HfWMoC₂ in R3m by PET-MAD-S 1.6 (machine-learned potential) => volume per atom 12.5 Å³ per atom